Simulation summary

Task: estimate the r2SCAN+rVV10 result for CuSe (P63mc) (no spin).
Answer: theoretical density 5.98 g/cm^3, cohesive energy 3.57 eV/atom and D(EF) 0.707 per eV per atom
As measured, CuSe (P63/mmc) has a cohesive energy of 603 kJ/mol, or 3.12 eV per atom (heats of formation). As measured, CuSe (klockmannite, P63/mmc) has a density of 5.99 g/cm³ (natural mineral).

Task: estimate the DFT (r2SCAN) result for LuMoO4 (C2/c).
Answer: theoretical density 7.87 g/cm^3, energy above the convex hull of competing phases 11 meV atom⁻¹ and cohesive energy 6.41 eV/atom

Task: estimate the vdW-DF-cx result for Pt2Bi3Sb (P21).
Answer: theoretical density 12.71 g/cm^3, energy above the convex hull of competing phases 9 meV atom⁻¹ and D(EF) 0.28 per eV per atom

Q: What does hybrid DFT (HSE06) give for Zn2HfSnO6 (R3) (superlattice with 2/2 periodicity)?
A: The theoretical density is 7.638 g/cm^3, the mean nearest-neighbour (NN) spacing is 2.010 Å, the unit-cell edge length a is 5.275 Å, the lattice parameter c is 28.37 Å, the average distance between Sn and its 6 nearest neighbours is 2.067 Å and the average distance between Hf and its 6 nearest neighbours is 2.079 Å.

Q: What does DFT-PBEsol give for Cr3RhN (Pm-3m)?
A: The theoretical density is 8.40 g/cm^3, the energy above the convex hull of competing phases is 28 meV atom⁻¹ and the D(EF) is 1.13 per eV per atom.

Q: What does DFT (r2SCAN) give for Al2B5 (Pmmm) (non-spin-polarized)?
A: The theoretical density is 2.91 g/cm^3, the cohesive energy is 5.46 eV/atom and the D(EF) is 0.14 per eV per atom.

Q: What does r2SCAN+U give for Li5Mn3Ti2O10 (P-1)?
A: The theoretical density is 3.97 g/cm^3 and the energy above the convex hull of competing phases is 51 meV atom⁻¹.

Task: estimate the DFT (r2SCAN) result for CoGe2 (Cmce).
Answer: theoretical density 8.00 g/cm^3, energy above the convex hull of competing phases 60 meV atom⁻¹, cohesive energy 4.17 eV/atom and D(EF) 0.33 per eV per atom
Experiment gives CoGe2 (face-centered orthorhombic) a density of 7.5 g/cm³.

Task: estimate the DFT (r2SCAN) result for Ba3CaGeN4 (P21/c).
Answer: theoretical density 5.18 g/cm^3, energy above the convex hull of competing phases 36 meV atom⁻¹ and cohesive energy 4.21 eV/atom

Q: What does rev-vdW-DF2 give for rhombohedral Al4C3?
A: The theoretical density is 2.95 g/cm^3 and the energy above the convex hull of competing phases is -178 meV atom⁻¹.
Experimentally, it has a density of 2.99 g/cm³ (specific gravity).

Task: estimate the r2SCAN+rVV10 result for BiFeInTe4 (P-1).
Answer: theoretical density 6.64 g/cm^3, energy above the convex hull of competing phases 28 meV atom⁻¹ and cohesive energy 3.12 eV/atom

Task: estimate the r2SCAN+U+rVV10 result for MgAl2O4 spinel (Fd-3m).
Answer: theoretical density 3.59 g/cm^3
Measurements on MgAl2O4 (Fd-3m) find a density of 3.6 g/cm³ (spinel, 298 K).

Task: estimate the r2SCAN+rVV10 result for amorphous Al68Ti20Si12 oxide (remark: a learned potential made the glass).
Answer: mass per unit volume 3.26 g/cm^3

Task: estimate the r2SCAN+rVV10 result for non-crystalline Se83Ge17 (remark: a learned potential made the glass).
Answer: density (d) 4.158 g/cm^3, E-modulus 11.897 GPa, average atomic coordination 2.343, average bond distance 2.371 Å and energy of formation -0.068 eV/atom

Task: estimate the DFT (r2SCAN) result for MnAu3(BrO3)6 (P-1).
Answer: theoretical density 5.25 g/cm^3, energy above the convex hull of competing phases 403 meV atom⁻¹ and cohesive energy 2.49 eV/atom

Q: What does DFT (r2SCAN) give for Hf2ZrO (Cc)?
A: The theoretical density is 11.10 g/cm^3, the energy above the convex hull of competing phases is 2 meV atom⁻¹, the cohesive energy is 6.83 eV/atom and the D(EF) is 0.27 per eV per atom.

Task: estimate the DFT (r2SCAN) result for ScNi3Cu2 (R3m).
Answer: theoretical density 7.74 g/cm^3, energy above the convex hull of competing phases 13 meV atom⁻¹, cohesive energy 4.55 eV/atom and D(EF) 0.51 per eV per atom

Task: estimate the a learned potential result for amorphous silicon aluminum strontium titanium oxynitride (Si₀.₃₇Al₀.₂₉Sr₀.₂₇Ti₀.₀₇O₀.₈₉₄N₀.₄₆₁).
Answer: mass per unit volume 3.381 g/cm^3, number density n 72.662 atoms/nm³ and mean cationic coordination number 4.904

Q: What does DFT (r2SCAN) give for BaTa4O6 (P4/mmm)?
A: The theoretical density is 11.06 g/cm^3, the mean nearest-neighbour (NN) spacing is 2.166 Å, the unit-cell edge length a is 4.188 Å, the lattice parameter c is 8.192 Å and the average distance from the Ta site to the atoms in its nearest-neighbour shell is 2.102 Å.

Q: What does DFT (r2SCAN) give for HfAlC (P63mc)?
A: The theoretical density is 8.77 g/cm^3, the energy above the convex hull of competing phases is 317 meV atom⁻¹, the cohesive energy is 6.28 eV/atom and the D(EF) is 0.65 per eV per atom.

Q: What does DFT (r2SCAN) give for CuAlAsO (P4/nmm) (remark: elastically unstable)?
A: The theoretical density is 5.57 g/cm^3.

Q: What does DFT (r2SCAN) give for ReAu5Bi6Sb6 (P-3)?
A: The theoretical density is 11.03 g/cm^3, the energy above the convex hull of competing phases is 124 meV atom⁻¹, the cohesive energy is 2.89 eV/atom and the D(EF) is 0.44 per eV per atom.

Q: What does r2SCAN+U give for ordered CuTa0.5Nb0.5O3 (C2/m)?
A: The theoretical density is 6.01 g/cm^3 and the energy above the convex hull of competing phases is 24 meV atom⁻¹.

Task: estimate the r2SCAN+rVV10 result for BaZnBi2 (I4/mmm).
Answer: theoretical density 8.13 g/cm^3, energy above the convex hull of competing phases 5 meV atom⁻¹, cohesive energy 2.85 eV/atom and D(EF) 0.12 per eV per atom
When it is measured, the density is 7.98 g/cm³ (SrZnBi2 type, single crystal, X-ray density, X-ray diffraction).

Q: What does r2SCAN+rVV10 give for Nb2VSe9 (P-1)?
A: The theoretical density is 6.18 g/cm^3, the energy above the convex hull of competing phases is 37 meV atom⁻¹, the cohesive energy is 4.28 eV/atom and the D(EF) is 0.17 per eV per atom.

Task: estimate the DFT (r2SCAN) result for Sc6Si (Cmcm).
Answer: theoretical density 3.01 g/cm^3, energy above the convex hull of competing phases 94 meV atom⁻¹, cohesive energy 4.33 eV/atom and D(EF) 0.99 per eV per atom

Task: estimate the r2SCAN+rVV10 result for non-crystalline Nb2O5-Ta2O5-TiO2-TeO2 (molar ratio 24.8:17:22.7:35.5) (remark: a learned potential made the glass).
Answer: density (d) 5.389 g/cm^3, E-modulus 75.196 GPa, mean cationic coordination number ⟨CN⟩ 5.208, average bond distance 1.952 Å and energy of formation -2.558 eV/atom

Q: What does r2SCAN+rVV10 give for amorphous Sb22Ge20Se58 (remark: a learned potential made the glass)?
A: The mass per unit volume is 4.83 g/cm^3.

Q: What does DFT (r2SCAN) give for GeSi8As7 (P2/m)?
A: The theoretical density is 3.31 g/cm^3, the energy above the convex hull of competing phases is 24 meV atom⁻¹ and the cohesive energy is 3.92 eV/atom.

Task: estimate the r2SCAN+U result for Mo3ReO12 (P4) (no spin).
Answer: theoretical density 5.05 g/cm^3 and D(EF) 0.073 per eV per atom

Task: estimate the DFT (r2SCAN) result for Nb2Mn3Be (P63/mmc).
Answer: theoretical density 7.31 g/cm^3, energy above the convex hull of competing phases 15 meV atom⁻¹, cohesive energy 4.48 eV/atom and D(EF) 0.76 per eV per atom

Task: estimate the DFT (r2SCAN) result for Cs2K2OIBr (I4mm).
Answer: theoretical density 3.507 g/cm^3, mean nearest-neighbour (NN) spacing 2.974 Å, unit-cell edge length a 5.399 Å, lattice parameter c 18.41 Å and mean K-site bond distance (CN = 2) 2.700 Å